[r2SCAN+rVV10] amorphous As27Se65Si8 (remark: a learned potential made the glass): density = 4.115 g/cm³, Young's modulus = 13.7 GPa, mean coordination = 2.43, mean bond length = 2.387 Å, formation energy = -0.123 eV/atom
[optB86b-vdW] CdI2-type GeI2 (space group P-3m1): density = 5.09 g/cm³, energy above competing phases = -132 meV/atom